Calculated properties

DFT-r2SCAN predicts that trirutile MgSb₂O₆ has a theoretical E_P at the smallest direct gap of 0.00 eV.